Computed values

crystal & symmetry & method & result \\
\hline
In$_2$CoGeO$_6$ & No. 146 & r²SCAN+U & shear modulus μ 72.2 GPa; Young's modulus 190 GPa; Poisson's ratio (μ) 0.32; calculated density 6.81 g cm⁻³; modulus of hydrostatic compression 167 GPa; A$_U$ 0.38 \\
CaSn3Te4 & P4/mmm & r²SCAN+rVV10 & shear modulus μ 28 GPa; Young's modulus 69 GPa \\
Ir$_3$MnBa$_2$O$_{12}$ & No. 166 & r2SCAN & shear modulus μ 74.9 GPa; Young's modulus 186 GPa; Poisson's ratio (μ) 0.24; calculated density 7.51 g cm⁻³; modulus of hydrostatic compression 118 GPa; A$_U$ 0.08 \\
Sr$_2$Na$_2$N & No. 164 & r²SCAN+rVV10 & shear modulus μ 7 GPa; Young's modulus 18 GPa \\
Mo$_6$Ta$_5$Zr & No. 71 & r2SCAN & shear modulus μ 62.5 GPa; Young's modulus 171 GPa; Poisson's ratio (μ) 0.37; calculated density 12.9 g cm⁻³; modulus of hydrostatic compression 222 GPa; A$_U$ 0.60 \\
TiMnB & P-62m & r2SCAN & shear modulus μ 161 GPa; Young's modulus 378 GPa; Poisson's ratio (μ) 0.18; calculated density 5.80 g cm⁻³; modulus of hydrostatic compression 193 GPa; A$_U$ 0.14 \\
Li2PtO2 & Immm & r2SCAN & shear modulus μ 48 GPa; Young's modulus 124 GPa \\
Ga$_3$Ni$_5$ & No. 65 & r2SCAN & shear modulus μ 75.0 GPa; Young's modulus 199 GPa; Poisson's ratio (μ) 0.32; calculated density 9.08 g cm⁻³; modulus of hydrostatic compression 188 GPa; A$_U$ 0.87 \\
La$_6$GeP$_2$S$_3$ & No. 12 & r²SCAN+rVV10 & shear modulus μ 45.2 GPa; Young's modulus 114 GPa; Poisson's ratio (μ) 0.26; calculated density 5.44 g cm⁻³; modulus of hydrostatic compression 77.4 GPa; A$_U$ 1.1 \\
Zn$_2$Ir$_2$Ni$_3$ & No. 12 & r2SCAN & shear modulus μ 79.0 GPa; Young's modulus 210 GPa; Poisson's ratio (μ) 0.33; calculated density 13.2 g cm⁻³; modulus of hydrostatic compression 202 GPa; A$_U$ 1.2 \\
In$_{12}$PdLa$_4$ & No. 229 & r2SCAN & shear modulus μ 39.4 GPa; Young's modulus 97.4 GPa; Poisson's ratio (μ) 0.24; calculated density 7.67 g cm⁻³; modulus of hydrostatic compression 61.9 GPa; A$_U$ 0.01 \\
C$_9$H$_7$BrN$_2$O$_4$ & No. 4 & r²SCAN+rVV10 & shear modulus μ 4.9 GPa; Young's modulus 13.1 GPa; Poisson's ratio (μ) 0.33; calculated density 1.96 g cm⁻³; modulus of hydrostatic compression 12.3 GPa; A$_U$ 2.1 \\